Within r2SCAN+D3, F2 H3 N1 P2 (Cc, No. 9) is found to have a crystal density of 1.79 g cm⁻³.
Hf2Pd (I4/mmm) (+0.5% biaxial strain in the (001) plane) was studied in r2SCAN, where its min. optical phonon freq. at Γ (imag. as negative) equals 111.5 1/cm.
Within r2SCAN, Cd2 K1 Pd2 (I4/mmm, No. 139) (wavelength: 633, thickness: 10) is found to have a CIELAB chroma of 10, a flat-surface solar absorptance of 36 %, a daylight transmittance at a film thickness of 10 nm of 41 %, a spectral bandwidth of optical hyperbolicity of 0.00 eV and a 633 nm reflectivity contrast between light polarizations of 2 points.
Within r2SCAN+U+rVV10, MnSeO4·H2O (C2/c) is found to have a crystal density of 3.55 g cm⁻³ and an energy above the convex hull of competing phases of 30 meV/atom. In the lab, it shows a density of 3.48 g/cm³ (kieserite type, X-ray density).
Al1 Cl1 Se1 (P2₁/m, No. 11) was studied in r2SCAN+rVV10, where its frequency of the highest optical mode at q = 0 neglecting LO–TO splitting equals 580 1/cm, its position of the strongest Raman peak between 120 and 400 cm⁻¹ equals 237 1/cm, its scattering efficiency S of the strongest band at Raman shifts from 120 to 400 cm⁻¹ equals 653.2 10⁻⁹ per cm and steradian, its total Raman efficiency S_tot in the 120–400 cm⁻¹ window without LO lines equals 878.2 10⁻⁹ per cm and steradian and its integrated intensity of the strongest Raman peak between 120 and 400 cm⁻¹ relative to the whole spectrum equals 60 %.
Mg3 O4 Sr1 (Pm3̄m, No. 221) was studied in PBEsol (remark: doubtful: the cell and its end members may not have kept one structure), where its formation energy referenced to the Fm3̄m phases of SrO and MgO equals 349.0 meV/atom.
Within r2SCAN, Co2 Sn1 U2 (Pbam, No. 55) is found to have a net magnetization of 0.7 μB per atom.
Within r2SCAN+rVV10, LaH(CN₂) (Cmcm, No. 63) is found to have a formation enthalpy of -0.9 eV atom⁻¹.
GaAl3N4 (I-42m) (-4.5% biaxial strain in the (100) plane, other dimensions held) was studied in SevenNet-0+D3(BJ) (machine-learned potential), where its E_strained − E_unstrained equals 64.42 meV/atom and its ⟨σ∥⟩ (tension positive) equals -23.55 GPa.
As1 Ca2 Mg1 N1 (Ima2, No. 46) was studied in HSE06, where its calculated band gap equals 1.7 eV.
Within PBEsol, Mg1 O4 Zn3 (Pmm2, No. 25) (remark: doubtful) is found to have a low-frequency dielectric constant of 9.
Within PBEsol, C2 Hf1 Nb1 (I4₁/amd, No. 141) is found to have a B0 of 286 GPa.
B4 Ca1 O12 Ta2 (P1̄, No. 2) was studied in r2SCAN, where its net magnetization equals 0.0 μB per atom.
Within a learned potential, which relaxed it where DFT didn't, B2 C4 Lu1 (Pmma, No. 51) is found to have a volume V from ML-potential-only geometry optimization of 9.59 A^3/atom, a formation energy ΔEf predicted by a machine-learned interatomic potential (MLIP) for its own relaxed structure of -0.279 eV atom⁻¹ and a MLIP hull distance at the MLIP-optimized geometry of 99 meV/atom.
PbWO4 (I41/a) (temperature: 300) was studied in Boltzmann equation in PET-MAD, on a structure that the potential relaxed and DFT didn't, where its isotropic average of the lattice thermal conductivity κl at 300 K from MLP-based BTE calculations equals 1.38 W/(m K), its κph at 300 K along the most thermally conductive direction, from the BTE using a machine learning potential (MLP) equals 1.42 W/(m K), its smallest principal value of the MLIP-based BTE lattice thermal conductivity tensor at 300 K equals 1.28 W/(m K), its max-to-min anisotropy ratio of the phonon thermal conductivity at 300 K from BTE calculations with a machine-learned force field equals 1.12, its isotopically pure mean κL at 300 K (MLIP, BTE) equals 1.38 W/(m K) and its MLIP-BTE average phonon linewidth normalized by frequency at 300 K equals 5.2 %.
H1 Li3 Mo1 O5 (R3m, No. 160) was studied in r2SCAN+rVV10, where its average volume per atom equals 12 A^3/atom.